Computed values

Q: What does PBE+D3(BJ) give for PtWS$_4$ (P-6m2)?
A: The cell volume (Z = 1) is 108.2 Å³.